{"compound": "CoHfInIr", "space_group": "F-43m", "method": "PET-OMat-S (machine-learned potential)", "volume of the unit cell (16 atoms) [Å³]": 263.3}